Calculated properties

trigonal TaMn2Sr3O9 (space group No. 164) | r2SCAN + SOC | Mn orbital moment for magnetization along [0.50 1 0.52]: -0.024 Bohr magnetons | Mn orbital moment for magnetization along [0.50 1 −0.96]: -0.012 Bohr magnetons
CrFe14Co (space group Cmmm) | r2SCAN + SOC | Co orbital magnetic moment (spin quantization axis along c): 0.061 Bohr magnetons | orbital moment per Co atom (M ∥ a): 0.064 Bohr magnetons
orthorhombic AlCrB4 (space group No. 71) | r2SCAN + SOC | orbital moment per Cr atom (M ∥ a): -0.017 Bohr magnetons
cubic V4CuS8 (space group No. 216) | r2SCAN + SOC | orbital moment per Cu atom (M ∥ a): 0.014 Bohr magnetons | orbital moment per V atom (M ∥ a): -0.020 Bohr magnetons
orthorhombic Co7Hf2 (space group No. 69) | r2SCAN + SOC | Hf orbital magnetic moment (spin quantization axis along c): -0.020 Bohr magnetons
tetragonal Bi2FeNb4 (space group No. 140) | r2SCAN + SOC | Fe orbital magnetic moment (spin quantization axis along c): 0.054 Bohr magnetons
cubic Fe10ZrB3 (space group No. 225) | r2SCAN + SOC | orbital moment per Zr atom (M ∥ a): -0.011 Bohr magnetons
Sc2VAuN (space group P4/mmm) | r2SCAN + SOC | V orbital magnetic moment (spin quantization axis along c): -0.015 Bohr magnetons | V orbital moment for magnetization along the b axis: -0.062 Bohr magnetons